Simulation summary

half-Heusler ScNiSb [#216], antimony-site carbon
functional: HSE
(0/-1) level relative to the valence band maximum: 0.02 eV
(0/-1) level's depth below the conduction band minimum: 0.37 eV